DFT results

Compound, Symmetry, Method, B0 [GPa]
HgGeTe, P3m1, r²SCAN+rVV10, 24
Ba2CuO3, Immm, r²SCAN, 91
C9H7ClF3NO4S, P-1, r²SCAN+rVV10, 12
MgAuZn2, P6_3mc, GGA-PBEsol, 91
YSc2InN, P4/mmm, HSE06, 105
Ba3Mg2Ag4Zn2, P-3m1, r²SCAN, 33
SrMg2In6, Immm, r²SCAN, 41
Ti2AuIn, P4/mmm, r²SCAN, 127
NaTl-type LiCd, -, r²SCAN, 39
ScMgIn, P63/mmc, r²SCAN, 62
LaWMoSi2C, Pmmm, r²SCAN, 180
Co2P3O10, C2/c, r²SCAN+U, 52
BaMg4Ag2, P42/mnm, r²SCAN, 40
CsHSi2O5, Pnma, r²SCAN, 30
Sr2FeAlO6, Fm-3m, r²SCAN+U, 162
Ag3CdFe3F14, R-3m, r²SCAN, 62
Nb3Be2Ga2Si2, Immm, r²SCAN, 162
Co3NiCu10, C2, MACE-MPA-0 (machine-learned potential), 146